Computed values

AuNb4Te8 (R-3m, no. 166) by r²SCAN+rVV10 -> DOS at the Fermi level 0.59 per eV per atom